GaZnCu3 (space group No. 63) | r²SCAN | nearest-neighbour Cu–Ga distance 2.51 angstrom | nearest-neighbour Cu–Zn distance 2.52 angstrom | smallest copper–copper separation d_min 2.54 angstrom
CuRh14Fe (space group No. 38) | r²SCAN | number of 3d electrons per iron atom in filled states 6.4 | occupied Fe 3d band center relative to the Fermi level -3.77 eV | number of 4d electrons per rhodium atom in filled states 8.2 | occupied Rh 4d band center relative to the Fermi level -3.08 eV | number of 3d electrons per copper atom in filled states 9.7 | occupied Cu 3d band center relative to the Fermi level -2.76 eV